Compound & Symmetry & System & experiment & Theory & Remark & Result \\
\hline
As$_{4}$CdSi$_{2}$Zn & I$\bar{4}$ & - & - & HSE06 + SOC & - & intrinsic Seebeck coefficient along the a axis at 900 K -460 μV/K; Seebeck coefficient along c at zero doping and T = 900 K -290 μV/K \\
CaO$_{6}$Sr$_{5}$ & C2/m & - & - & mBEEF & - & orientationally averaged effective hole mass (harmonic average) 0.963 m₀ \\
trigonal La$_{2}$O$_{3}$ (0001)/rhombohedral RbLaSe$_{2}$ (0001) heterojunction & - & - & - & r²SCAN+rVV10 with HSE06 band edges & - & valence band discontinuity ΔE$_{v}$ (positive if higher in La$_{2}$O$_{3}$) -3.73 eV; conduction band discontinuity ΔE$_{c}$ (positive if higher in La$_{2}$O$_{3}$) -1.32 eV \\
ordered Sn$_{0.5}$Ge$_{0.5}$O$_{2}$ & I4$_{1}$md & for T = 600 K & - & r2SCAN meta-GGA & - & 50% quantile of the κ$_{L}$-weighted phonon frequency distribution for a 100 nm grain size 119 cm-1; 90% quantile of the κ$_{L}$-weighted phonon frequency distribution for a 100 nm grain size 318 cm-1 \\
La$_{2}$PtSn$_{2}$ & C2/m & - & - & GGA-PBEsol & - & K$_{0}$ 79 GPa \\
Ca3CuIn3Si2 & P-62m & - & - & r2SCAN meta-GGA & - & Si-site V$_{zz}$ -5.23 ×10²¹ V/m²; EFG asymmetry parameter η at the Si site 0.00 \\
ordered Mg$_{0.75}$Hg$_{0.25}$Te & P$\bar{4}$3m & small hole polaron & - & r²SCAN+rVV10 & no self-trapped carrier was found & polaron binding energy 0.00 eV \\
beta-TaON & P21/c & - & - & r2SCAN meta-GGA & - & CBM effective mass 0.98 m₀ \\
K$_{4}$NbO$_{12}$Ta$_{3}$ & Im$\bar{3}$m & - & - & r²SCAN+D3(BJ) & without LO-TO splitting & maximum zone-center phonon frequency (no LO-TO splitting) 901 cm-1 \\
CdCs$_{2}$Te$_{2}$ & Ibam & - & - & HSE06+D3 & - & computed bandgap energy 3.0 eV \\
Ru$_{3}$Ta & Imm2 & - & - & r2SCAN meta-GGA & - & Fermi-level density of states g(E$_{F}$) in the presence of SOC 0.61 per eV per atom; cohesive energy including spin-orbit coupling 6.62 eV per atom \\
AgF$_{4}$Sc & Cmmm & - & - & r2SCAN meta-GGA & - & hole eff. mass (a direction) 1.4 m₀; hole effective mass along the c axis 9.2 m₀ \\
Cu$_{6}$NiZn & P4/mmm & Pt$_{\mathrm{Cu}}$ defect (site 1 of 2), 1 out of 24 & - & HSEsol & - & DOS near E$_{F}$ (about ±0.4 eV) 0.259 states/eV per atom \\
BTeZr$_{3}$ & Cmcm & - & - & r2SCAN meta-GGA & - & Zr 4d PDOS at E$_{F}$ (states/eV/Zr atom) 0.54; B 2p PDOS at E$_{F}$ (states/eV/B atom) 0.12; Te 5s PDOS at E$_{F}$ (states/eV/Te atom) 0.008; Te 5p PDOS at E$_{F}$ (states/eV/Te atom) 0.052 \\
Ca$_{2}$GaZn & Fm$\bar{3}$m & - & - & r2SCAN meta-GGA & - & formation enthalpy -0.4 eV per atom \\
BaLa$_{4}$O$_{10}$SrZn$_{2}$ & I422 & - & - & PBEsol+D3(BJ) & - & CBM effective mass 0.88 m₀ \\
Bi$_{2}$Cs$_{2}$S$_{6}$Sn & C2/m & - & - & r²SCAN shifted to the HSE06 gap + SOC & - & computed absorption onset energy minus bandgap 0.36 eV; direct absorption onset at α = 10 μm⁻¹ 2.61 eV; linear absorption coefficient (direct transitions, 589 nm) 0.71 per μm; ideal PCE at 0.5 μm absorber thickness (direct transitions only) 17.0 % \\
NaAuIn2 & Cmcm & - & - & r2SCAN meta-GGA & - & L* value 82; colour parameter a* 2; CIELAB b* 1; C* (CIELAB color) 2 \\
Cu$_{6}$Si$_{2}$Sr & P4/mmm & - & - & r2SCAN meta-GGA & - & width of the photon-energy range with hyperbolic dispersion 0.00 eV; mean ε2 over 800–2500 nm (interband only, no Drude term) 35 \\
Ge$_{2}$Ni$_{2}$Sr(101) slab & I4/mmm & top layer a half layer of Sr, then Ni & - & r2SCAN meta-GGA & - & surface energy γ 1.2 J m⁻² \\
Ba$_{2}$GeS$_{10}$Sb$_{4}$ & P4$_{2}$/mbc & - & - & the study of doping limits (r²SCAN+rVV10, against HSE06's band edges) & - & n-type doping limit below the conduction band minimum 0.36 eV; p-type pinning energy relative to the VBM 0.28 eV; higher of the two doping limits, each measured into the gap from its band edge 0.36 eV \\
Si$_{6}$VW$_{2}$ & C222 & - & - & r2SCAN meta-GGA & - & intensity reflection coefficient at 450 nm 47 %; intensity reflection coefficient at 550 nm 52 %; intensity reflection coefficient at 633 nm 54 %; intensity reflection coefficient at 650 nm 54 % \\
Ge$_{3}$Y & Cmcm & - & - & r2SCAN meta-GGA & - & Y 4d PDOS at E$_{F}$ (states/eV/Y atom) 0.37; Ge 4s PDOS at E$_{F}$ (states/eV/Ge atom) 0.023; Ge 4p PDOS at E$_{F}$ (states/eV/Ge atom) 0.24 \\
CsBa2PuO6 & P21/c & - & - & r2SCAN meta-GGA & - & closest Pu–O contact distance 1.99 Å; closest Ba–O contact distance 2.64 Å; closest Cs–O contact distance 2.81 Å \\
C$_{18}$H$_{12}$BeN$_{2}$O$_{2}$S$_{2}$ & Aea2 & - & - & r²SCAN+rVV10 & - & E$_{hull}$ 217 meV atom⁻¹; cohesive energy 5.36 eV per atom; density 1.54 g/cm³ \\
Ag$_{8}$Sc$_{2}$Zn & C2/m & - & - & r2SCAN meta-GGA & - & formation enthalpy -0.1 eV per atom \\
ilmenite-type MnNiO$_{3}$ & - & -1% (0001) biaxial strain & unstrained MnNiO3 (R-3): ordered moment = 2.2 μB (for Mn, neutron diffraction) & r²SCAN+rVV10 & - & maximum atom-resolved spin moment 2.526 μB \\
Cl$_{4}$CsLiPu & P2$_{1}$/m & - & - & r²SCAN+rVV10 shifted to the HSE06 gap & - & refractive index n along [010] at λ = 589 nm 1.27; refractive index nearly perpendicular to (100) at a wavelength of 589 nm 1.88; refractive index at 10° from [001] at a wavelength of 589 nm 1.93 \\
fluorite ThO$_{2}$ (110)/tetragonal ZnSiAs$_{2}$ (110) & - & - & - & r²SCAN+rVV10 & - & work of separation W$_{sep}$ 1.52 J m⁻²; minimum interfacial distance 1.67 Å; interface dipole -3.30 eV \\
ordered AlAs$_{0.5}$Sb$_{0.5}$ & P3m1 & - & - & PBE0 & - & computed minimum vertical band gap 1.566 eV \\
silver titanate(110) slab & C2/c & top layer a half layer of Ag, then O, from the bulk band edges & - & r2SCAN meta-GGA & - & surface IP 5.7 eV \\
La$_{2}$Pd$_{2}$Te & P4/mbm & - & - & r²SCAN+rVV10 & - & bare Drude plasma energy 3.00 eV; minimum Drude plasma frequency over polarization directions 2.72 eV; lowest bulk plasmon energy 11.76 eV; α$_{s}$ (opaque sample) 49 %; daylight transmittance of a 10 nm film 34 %; width of the photon-energy range with hyperbolic dispersion 0.00 eV \\